Simulation summary

- TaNbMo2P4 (Pmm2): r²SCAN+SOC average volume per atom 15.1 Å3/atom
- CaPd2AsP (I4mm): r2SCAN Ca-site Vzz -0.49 ×10²¹ V/m², EFG asymmetry (Ca) 0.00, size of the Ca NMR quadrupolar coupling CQ 0.481 MHz, highest pure quadrupole resonance frequency of calcium 0.103 MHz, As-site Vzz 12.7 ×10²¹ V/m², EFG asymmetry (As) 0.00